Formula	Symmetry	Theory	Total magnetic moment per formula unit [μ_B]
FeSn2 (iron distannide)	C2/m, No. 12	DFT-r2SCAN	2.30
CaEu3Pt4 intermetallic	Pmm2, No. 25	DFT-PBE	0.00